Calculated properties

We ran HSE06 fit to orders on orthorhombic La2CuO4 (transition: Néel) and found that its molecular-field Néel point (HSE06 fit to ordered spin states) is 588 K, its Curie-Weiss temperature from HSE06 energy mapping is -713 K, its magnon bandwidth from HSE06 energy mapping is 314 meV and its spin-wave velocity (HSE06, total-energy mapping) is 120.6 km s⁻¹.